monoclinic Hf5N2 (C2/c) / r2SCAN / volume: 16.4 Å³/atom
tetragonal Mg6NiMnO8 (P4/mmm) / r2SCAN+U / isochoric specific heat at 298 K: 0.787 J/(g K)
YNiSn2 (Pnma) / r2SCAN / states at the Fermi level per eV per atom of its element (Y 4d): 0.42 / states at the Fermi level per eV per atom of its element (Ni 3d): 0.32 / states at the Fermi level per eV per atom of its element (Sn 5s): 0.031 / states at the Fermi level per eV per atom of its element (Sn 5p): 0.23
monoclinic RbKAuAs (P21/m) / HSE06 / lowest optical phonon at the zone centre (negative if imaginary): 41.90 cm⁻¹
tetragonal Nb2RhAu (P4/mmm) / r2SCAN / field gradient Vzz (Rh): -3.59 ×10²¹ V/m² / field gradient's asymmetry (Rh): 0.00
monoclinic CdC5ONH5Cl2 (C2/c) / r2SCAN and r2SCAN+rVV10 / highest polar longitudinal frequency: 3490 cm-1
rhombohedral Mg2NbMoO6 (R3) / r2SCAN+U / mean on site force constant (Mg): 159 N/m / mean on site force constant (Nb): 457 N/m / mean on site force constant (Mo): 363 N/m / mean on site force constant (O): 207 N/m
rhombohedral Ba3Cr2S6 (R-3c) / r2SCAN / electrons per atom (filled shells, Ba 5p): 6.0 / band centre from the valence band top (filled shells, Ba 5p): -12.54 eV / electrons per atom (filled shells, Cr 3d): 4.7 / band centre from the valence band top (filled shells, Cr 3d): -2.06 eV / electrons per atom (filled shells, S 3p): 5.1 / band centre from the valence band top (filled shells, S 3p): -2.36 eV
monoclinic Ba4Ta2O9 (C2/c) / r2SCAN shifted to the HSE06 gap / onset of direct absorption at 1 per μm: 5.31 eV / calculated onset above band gap: 0.33 eV / onset of direct absorption at 10 per μm: 5.63 eV / direct absorption at 589 nm: 0.00 per μm / efficiency of an ideal solar cell 0.5 μm thick by direct absorption: 0.0 %
MgCdS2 (P3m1) / r2SCAN / highest phonon frequency: 389 cm-1 / highest longitudinal phonon frequency at gamma: 389 cm-1 / mean phonon frequency: 209 cm-1 / Debye temperature of the mean phonon frequency: 401 K / widest phonon gap: 12 cm-1 / zero point energy: 38.9 meV/atom
SnBr4 (P21/c) / r2SCAN+rVV10 shifted to the HSE06 gap / refractive index at long wavelengths: 1.90 / electronic permittivity: 3.61 / refractive index at 589 nm: 1.96 / birefringence at long wavelengths: 0.007 / birefringence at 589 nm: 0.008 / Abbe number: 18
FeN3O3Br (P63mc), at 3 GPa / rVV10 (remark: doubtful) / electron effective mass: 4.49 m_e
BiSc6Se3S2 (C2/m) / r2SCAN / unscreened plasma energy of free electrons: 2.64 eV / least unscreened plasma energy over polarisations: 1.89 eV / lowest plasmon: 18.10 eV / plasmonic quality −ε1/ε2 at 633 nm: 0.18 / sunlight absorbed by an opaque piece: 50 % / daylight through a 10 nm film: 55 %
orthorhombic SrAgGa (Pnma) / r2SCAN / states at the Fermi level: 0.49 per eV per atom
triclinic Sr3Sb5 (P-1) / r2SCAN+rVV10 / states at the Fermi level per eV per atom of its element (Sr 4d): 0.13 / states at the Fermi level per eV per atom of its element (Sb 5s): 0.030 / states at the Fermi level per eV per atom of its element (Sb 5p): 0.41
Sc2TiO5 (Cmcm), at 600 K / r2SCAN / cubic forces at classical thermal displacements percent of harmonic: 19 / four phonon percent of heat carrying phonons scattering: 14 / tunnelling percent of conductivity: 21
CaZrO3/LaAl0.75Sc0.25O3 on PbTiO3(001) / a dielectric-dependent hybrid + spin-orbit coupling (remark: this method failed a lab check: barrier for electrons) / electron barrier from the first layer into the second: 0.184 eV
hexagonal TaMoSe2S2 (P-6m2) / optB86b-vdW / formation energy: -0.91 eV/atom
CaHClF2 (P21/m) / r2SCAN / distance to the next valence band: 0.00 eV
orthorhombic Ru3Ga2Al (Cmmm), Mössbauer hyperfine parameters of 99Ru / r2SCAN / mean isomer shift against Ru metal: -0.52 mm/s
monoclinic BaCu2F8 (C2), electrons in the conduction band / HSE06 + spin-orbit coupling (remark: The electrons are so heavy that they may hop rather than move in bands, which the calculation assumes) / highest power factor over relaxation time (300 K): 11 ×10¹⁰ W/(m K² s) / highest power factor over relaxation time (600 K): 9.8 ×10¹⁰ W/(m K² s) / highest power factor over relaxation time (900 K): 7.9 ×10¹⁰ W/(m K² s)
ZrGe2/Ge (110) Schottky contact / r2SCAN / interface energy: 1.13 J/m²
orthorhombic LaScO3 (Pnma) / r2SCAN / electron Frohlich coupling: 3.09 / electron polaron binding: 222 meV / electron polaron mass: 2.7 m_e / mean longitudinal polar phonon: 69 meV
trigonal GaAl5 (P-3m1), V_{Ga}^{0}, 24-atom host supercell, Ga-rich regime / optB86b-vdW (remark: doubtful: it includes the strain energy of another functional's geometry) / formation energy: 0.09 eV